Computed values

| compound | space group | system | observed | method | remark | result |
|---|---|---|---|---|---|---|
| Sc6MnP2 | P-62m | - | - | r2SCAN | - | electrons per atom (filled shells, Sc 3d) 1.9; band centre from the Fermi level (filled shells, Sc 3d) -1.79 eV; electrons per atom (filled shells, Mn 3d) 5.7; band centre from the Fermi level (filled shells, Mn 3d) -2.75 eV; electrons per atom (filled shells, P 3p) 4.2; band centre from the Fermi level (filled shells, P 3p) -3.80 eV |
| Ca2Cu4AuAs3 | P-4m2 | - | - | HSE06 | - | calculated band gap 0.00 eV |
| BaSrAs | P21/m | - | - | r²SCAN+rVV10 | - | magnetisation 0.010 T; spin polarisation at Fermi level 43 % |
| MgPt4CuGa2 | R-3m | - | - | r2SCAN | - | interband ε2 (3 eV) 9.7; interband ε2 (5 eV) 6.4 |
| BaNi2S4 | P21/m | - | - | r2SCAN | - | mean on site force constant (Ba) 62 N/m; mean on site force constant (Ni) 191 N/m; mean on site force constant (S) 159 N/m |
| In2USnO8 | Cmmm | - | - | r2SCAN | - | calculated least direct gap 2.05 eV; calculated band gap with spin-orbit coupling 1.83 eV |
| monoclinic HfO2 | P21/c | Lu on Hf's site next to Sr on Hf's site | - | HSE06 | - | binding energy (positive if they attract) (Lu_Hf(-1) + Sr_Hf(-2) → Lu_Hf–Sr_Hf(-3)) -0.37 eV |
| Ag2InGa | R-3m | - | - | r2SCAN | - | permittivity at 633 nm (ε1) -23; permittivity at 633 nm (ε2) 14 |
| IrS2 (iridium disulphide) | Pnma | on the r2SCAN structure | optical gap 0.9 eV (orthorhombic, polycrystal, p-type) | r²SCAN0 | - | calculated least direct gap 1.94 eV |
| C8H2Cl4O4 | C2/m | - | - | BEEF-vdW | doubtful | mean electron effective mass 2.56 m_e |
| Ta4GeSi7 | Pmm2 | on the lattice of W4GeSi7 | - | PBEsol | - | electron-phonon coupling constant λ 0.255; electrons' mean free path at 300 K 15.18 nm |
| La3Cu2Zn2Si4 | Immm | - | - | r2SCAN | - | resistivity times mean free path along worst axis 36.2 ×10⁻¹⁶ Ω m²; spin polarisation of current 15 % |
| Ba2ZrTiO6 | Fm-3m | neutral Ti vacancy defect (Vac_Ti), Ti-rich | - | r2SCAN | - | formation energy 15.32 eV |
| CaCo2Pb2 | I4/mmm | - | - | HSE06 | - | density of states within about 0.2 eV of the Fermi level 0.243 states/eV per atom; shear modulus (Hill average) 31.27 GPa; Young's modulus (Hill average) 82.18 GPa; elastic constant C11 120.6 GPa; elastic constant C12 36.44 GPa; elastic constant C13 56.68 GPa |
| HgSn13Se26 | P-1 | - | - | r²SCAN+rVV10 | - | bulk modulus 32 GPa |
| Sn3As2Te2S4 | R-3m | - | - | r²SCAN+rVV10 | - | net magnetic moment 0.00 μB/atom |
| CaFeSi2 | Cmcm | at 2.5 GPa | - | PBEsol | - | net magnetic moment 0.00 μB/atom |
| amorphous Si20Te80 | - | - | - | r²SCAN+rVV10 | a learned potential made the glass | density 4.913 g/cm³; Young's modulus 17.701 GPa; mean coordination 2.500; mean bond length 2.640 Å; formation energy 0.055 eV/atom |
| KNiUSe3 | Cmcm | - | - | HSE06 | - | calculated band gap 1.54 eV |
| SrPtBi | Pnma | - | - | r²SCAN+rVV10 | - | states at Fermi level with spin-orbit coupling 0.49 per eV per atom |
| La4Ge3 | I-43d | - | - | r2SCAN | without LO-TO splitting | highest zone-center phonon frequency 159 cm-1 |
| Au2SbF8 | C2/m | - | - | r²SCAN+rVV10 | - | unscreened plasma energy of free electrons 2.56 eV; least unscreened plasma energy over polarisations 0.06 eV; lowest plasmon 2.05 eV; interband onset 2.39 eV; width of clear window above plasmon 0.34 eV; sunlight absorbed by an opaque piece 73 % |
| AuOCl (gold(III) oxide chloride) | R-3 | - | - | r2SCAN | - | bulk over shear modulus 2.82; longitudinal sound speed 3.35 km/s; transverse sound speed 1.64 km/s; mean sound speed 1.85 km/s; Debye temperature 205 K; minimum lattice thermal conductivity 0.51 W/(m K) |
| C10H10Cl4MnN2 | C2/c | - | - | r²SCAN+rVV10 shifted to the HSE06 gap | - | refractive index at 589 nm (at 8° from c) 1.78; refractive index at 589 nm (along b) 1.92; refractive index at 589 nm (nearly perpendicular to the bc plane) 2.16 |
| CoPd3Ge4 | Pm | - | - | r2SCAN | - | largest atomic moment 0.88 μB; magnetisation 0.00 T; size of the spin polarisation at Fermi level 0.00 %; lead of parallel spins over the best other order -22.1 meV per magnetic atom |
| sternbergite (AgFe2S3) | - | - | density 4.303 g/cm³ (sternbergite, 298 K, X-ray cell volume) | r2SCAN | - | shear modulus 13.0 GPa; Young's modulus 35.2 GPa; Poisson ratio 0.35; density 4.24 g/cm³; hydrostatic bulk modulus 35.4 GPa; universal anisotropy index 1.6 |
| AgAu6Sn | P-6m2 | - | - | r2SCAN | - | shear modulus 18.6 GPa; Young's modulus 53.2 GPa; Poisson ratio 0.43; density 16.1 g/cm³; hydrostatic bulk modulus 127 GPa; universal anisotropy index 0.28 |
| HfTiCSe | P-3m1 | - | - | r2SCAN | - | states at the Fermi level 0.17 per eV per atom |
| HfAuGa2 | P4/mmm | - | - | r2SCAN | metallic, and in good metals electrons carry most of the heat | bulk over shear modulus 2.55; longitudinal sound speed 4.02 km/s; transverse sound speed 2.04 km/s; mean sound speed 2.29 km/s; Debye temperature 264 K; minimum lattice thermal conductivity 0.68 W/(m K) |
| Ba2HfZrO6 | Fm-3m | - | - | r2SCAN | - | energy above hull 0.0 meV/atom; cohesive energy 6.94 eV/atom; density 7.22 g/cm³; formation energy with spin-orbit coupling -3.624 eV/atom |
| double perovskite Ba2YSbO6 | - | Zr-for-Y substitution (Zr_Y), in the growth that favours it most | - | r²SCAN with HSE06 band edges | - | formation energy with Fermi level in mid gap -0.18 eV |
| TaBe3 | R-3m | - | - | r2SCAN | - | rms displacement at 298 K (Ta, c) 0.051 Å; rms displacement at 298 K (Ta, perpendicular to c) 0.048 Å; rms displacement at 298 K (Be, c) 0.070 Å; rms displacement at 298 K (Be, perpendicular to c) 0.074 Å |